Computed values

HSE06 run on Fe2Co2Pd3 (R3m, rhombohedral) (remark: another spin order may be lower) finished: net moment per formula unit = 11.53 μB
PBEsol run on BaVBr6 (R-3, rhombohedral) (remark: another spin order may be lower) finished: net magnetic moment per f.u. = 1.00 μ_B
r2SCAN run on Mo3Cr13 (Amm2, orthorhombic) finished: magnetic moment = 0.14 μB/formula unit
HSE06 run on TaNiCo2Cu2 (Imm2) (remark: doubtful: the cell isn't fully relaxed; another spin order may be lower) finished: magnetic moment = 3.39 μB per formula unit
r2SCAN run on Mn6SiB2 (P-6, hexagonal) finished: total magnetic moment per formula unit = 6.0 μB
PBEsol run on YMnCuP2 (I-4m2, tetragonal) (remark: not the ground state) finished: net magnetic moment = 1.72 μB per formula unit
r2SCAN run on CdPtRh2O6 (Cmmm, orthorhombic) finished: magnetic moment = 1.52 μB per formula unit
r2SCAN run on La2Ru2RhGe (C2/m, monoclinic) (remark: the magnetic order is undecided) finished: total magnetic moment = 0.25 μB per formula unit
vdW-DF-cx run on ScNbFe4 (F-43m) finished: net magnetisation = 5.44 μB per formula unit
r²SCAN+rVV10 run on CsKPd2F6 (Fm-3m, cubic) finished: net moment = 0.00 μB/formula unit
r2SCAN run on VZn2Al (P4/mmm) finished: net magnetic moment = 0.00 μB per formula unit
r2SCAN run on Ti2Cu (I4/mcm, tetragonal) finished: net magnetic moment per f.u. = 0.00 μ_B
r²SCAN+rVV10 run on MnGe (P6/mmm, hexagonal) finished: magnetic moment = 2.20 μB per formula unit
r2SCAN run on YIn3O6 (Pcca, orthorhombic) finished: total spin moment = 0.00 μB/formula unit
r2SCAN run on Cs2SiP2 (Ibam, orthorhombic) finished: total magnetic moment = 0.00 μB/formula unit
r2SCAN run on wurtzite-stannite Cu2MgSiS4 finished: total spin moment = 0.00 μB/formula unit
r2SCAN run on LiC2N3 (Cmc2_1, orthorhombic) finished: total magnetic moment = 0.00 μB/formula unit
vdW-DF-cx run on TlLuSe2 (R-3m, rhombohedral) finished: total spin moment = 0.00 μB per formula unit
r2SCAN run on LiBiS2 (R-3m) finished: magnetic moment = 0.00 μB per formula unit
r²SCAN+rVV10 run on Rb2ZnI4 (P2_1/m, monoclinic) finished: magnetic moment = 0.00 μB per formula unit
HSE06+D3 run on Ba2CdAs2 (Cmc2_1, orthorhombic) finished: net magnetic moment = 0.00 μB/formula unit
r²SCAN+rVV10 run on russellite Bi2WO6 finished: magnetic moment = 0.00 μB per formula unit
r2SCAN run on Ga6AlAs7 (I-4m2, tetragonal) finished: net moment per formula unit = 0.00 μB
r2SCAN run on Mg4CuO5 (I4/m) (remark: other calculations of this phase find no net moment) finished: total spin moment = 1.0 μB/formula unit